Calculated properties

When orthorhombic Rb3RhO3 (space group Cmcm) is calculated with DFT-r2SCAN, the hole effective mass along the c axis is 2.9 mₑ, the mh* along a is 22 mₑ and the hole eff. mass (b direction) is 34 mₑ.

When tetragonal ScPtPd2 (space group P4/mmm) is calculated with PET-OMat-S (machine-learned potential), the atomic volume is 16 Å³ per atom.

When orthorhombic Ti4AlC2 (space group Cmcm) is calculated with DFT-r2SCAN (remark: metallic, and in good metals electrons carry most of the heat), the K/G is 1.46, the compressional wave velocity is 8.62 km s⁻¹, the transverse acoustic velocity is 5.16 km s⁻¹, the vm is 5.71 km s⁻¹, the ΘD is 719 K and the minimum phonon thermal conductivity is 1.9 W/(m·K).

When monoclinic Rb2Tl2PdO6 (space group C2/m) (at a temperature of 300 K) is calculated with DFT-r2SCAN, the 50% thermal conductivity accumulation frequency at 100 nm grain size is 60 1/cm and the 90% thermal conductivity accumulation frequency at 100 nm grain size is 205 1/cm.

We ran AMSET without the carriers' screening of phonons (r2SCAN's bands fitted to HSE06's, with spin-orbit coupling) on tetragonal HgCd4Ga2Se8 (space group I-4m2) (temperature: 600, bands: hse06, carriers: electrons, doping: 19) and found that its electron mobility at 600 K (AMSET) is 119 cm2/V·s, its AMSET-calculated n-type mobility at 600 K along the axis with the second-highest mobility is 124 cm2/V·s, its ratio of POP to total scattering rate for electrons in the pristine crystal at T = 600 K is 97 %, its polar optical phonon scattering rate of electrons in the pure crystal at 600 K is 103.2 per ps, its electron mobility at n = 10¹⁹ cm⁻³ and 600 K (AMSET) is 98 cm2/V·s and its electrical conductivity σ calculated with AMSET for 10¹⁹ cm⁻³ electron doping at 600 K is 157 S/cm.

When monoclinic ordered Ba0.5Ca0.5N2 (space group C2) (+1.5% shear deformation between [001] and [010]) is calculated with DFT-r2SCAN, the computed energy gap is 0.0 eV.

When Si0.5Ta0.24Hf0.21Zr0.05O2.12 glass is calculated with r2SCAN+rVV10 (remark: a learned potential made the glass), the ρ is 4.909 g/cc, the modulus of elasticity is 71.1 GPa, the mean cation coordination number is 4.75, the average bond length d_avg is 1.844 Å and the formation energy E_f is -3.12 eV per atom.

We ran DFT (LDA) on cubic barium zirconate (space group Pm-3m) (remark: doubtful) and found that its orientationally averaged effective hole mass (harmonic average) is 1.179 mₑ.